First-principles data

r²SCAN with HSE06 band edges predicts that a Li_Sn center in wurtz-stannite Li2CdSnS4 (defect formation energy minimized over growth conditions) has a formation energy with Fermi level at valence band top (charge -3) of 9.19 eV. hybrid DFT (HSE06) predicts that Au3Ga2Bi (space group Pmmn, No. 59) has a calculated band gap of 0.00 eV. r²SCAN with HSE06 band edges gives an As_Si center in pseudocubic Si3P4 (space group P-43m, No. 215) (defect formation energy minimized over growth conditions) (remark: further charges may be stable) a formation energy with Fermi level in mid gap of 0.88 eV. DFT (r2SCAN) gives Sr3La3Ge4 (space group Amm2, No. 38) an electrons per atom (filled shells, Ge 4p) of 3.3 and a band centre from the Fermi level (filled shells, Ge 4p) of -1.60 eV. DFT (r2SCAN) predicts that Fe3Ni2Cu3 (space group P4/mmm, No. 123) (remark: the magnetic order is undecided) has a net magnetic moment of 1.26 μB per atom. DFT-PBEsol gives HfZr3Zn2N2 (space group Cm, No. 8) a volume of 15.5 Å³ per atom. DFT-PBEsol predicts that Ca6SeS5 (space group P-62m, No. 189) has a static dielectric constant of 12.3. r²SCAN+rVV10 predicts that RhTeI (space group C2/m) has a quadrupole coupling size (I) of 241 MHz and a highest NQR line (I) of 71.9 MHz. a dielectric-dependent hybrid+SOC gives the PbTiO3–NaSbO3 heterointerface grown on NaSbO3(001) (remark: this method failed a lab check: barrier for electrons) an electron barrier from the first layer into the second of -0.749 eV. WC gives BaCO3 (space group R32) a calculated smallest direct gap of 4.320 eV. DFT (r2SCAN) gives HgAuO2 (space group P-1, No. 2) an electrons per atom (filled shells, Hg 5d) of 9.8, a band centre from the valence band top (filled shells, Hg 5d) of -5.89 eV, an electrons per atom (filled shells, Au 5d) of 9.1, a band centre from the valence band top (filled shells, Au 5d) of -3.43 eV, an electrons per atom (filled shells, O 2p) of 5.0 and a band centre from the valence band top (filled shells, O 2p) of -3.61 eV. hybrid DFT (HSE06) predicts that the (110) surface of CoPS (space group P21/c) (11.3 Å film) (remark: doubtful: it includes the strain energy of another functional's geometry) has a surface energy of 1.98 J/m².